Simulation summary

We ran HSE06 on InNaTe<sub>2</sub> (I4/mcm) and found that its theoretical bandgap is 1.34 eV. We ran HSE06 on TiCoCuS<sub>4</sub> (Imma) and found that its theoretical bandgap is 0.14 eV. When Sr3Ta2TiO9 (P-3m1) (-2.4% uniaxial strain along [11-20], other dimensions held) is calculated with HSE06, the theoretical bandgap is 0.00 eV. When PbCu<sub>2</sub>(AsO<sub>4</sub>)(OH)<sub>3</sub>·2H<sub>2</sub>O (P2<sub>1</sub>/c) is calculated with HSE06, the theoretical bandgap is 4.06 eV.